Simulation summary

According to PET-OMat-S (machine-learned potential), Ge2AsP [Amm2] (1 + 1 superlattice) has a formation energy of 0.1 eV per atom.